* Y3NiHg2In3 in P-62m: r2SCAN formation energy -0.6 eV/atom
* Sr₂SiS₄ in Ama2: PET-OMAD-S (machine-learned potential) formation energy -1.6 eV/atom
* NiZnAs in P4/nmm: MS1 (remark: doubtful: it includes the strain energy of another functional's geometry) formation energy -0.2 eV/atom
* MnCoFe₆Pd₂Ni₂ in Pm, (2,2) superlattice: r2SCAN (remark: doubtful: it includes the strain energy of another functional's geometry) formation energy 0.0 eV/atom
* Au₄SnSiS₆ in Cm: SevenNet-0+D3(BJ) (machine-learned potential) formation energy -0.3 eV/atom
* MnIrTe4 in P2/m: r2SCAN+rVV10 formation energy -0.3 eV/atom
* RbK₂BiSe₃ in P2₁3: r2SCAN+rVV10 formation energy -1.1 eV/atom
* SrCa₂FeH₈ in P3̄m1: r2SCAN formation energy -0.6 eV/atom
* C₁₂H₈AgN₅O₃ in C2: r2SCAN+rVV10 (remark: doubtful: it includes the strain energy of another functional's geometry) formation energy 0.0 eV/atom
* Sr2Pd3In in R-3m: MACE-MPA-0 (machine-learned potential) formation energy -0.7 eV/atom
* ErNi₄Au in F4̄3m: r2SCAN formation energy -0.4 eV/atom
* PdTi₁₁O₂₄ in P2: r2SCAN+U formation energy -3.1 eV/atom